Formula  Space group  Theory  Result
hexagonal Li₂O₂  P6₃/mmc  r2SCAN  axial thermal expansivity (1/a)(da/dT) at 300 K 28.0 10⁻⁶/K; b-axis CTE at 300 K 28.0 10⁻⁶/K; linear thermal expansion coefficient along the c axis at 300 K 23.0 10⁻⁶/K
tetragonal LaCoPdSi₂  I4̄m2  r2SCAN  magnitude of the Co quadrupole coupling constant 17.4 MHz; highest-frequency Co NQR line 3.73 MHz; Vzz(Pd) 0.09 ×10²¹ V/m²; Pd quadrupolar asymmetry parameter ηQ 0.24; magnitude of the Pd quadrupole coupling constant 1.40 MHz; highest-frequency Pd NQR line 0.416 MHz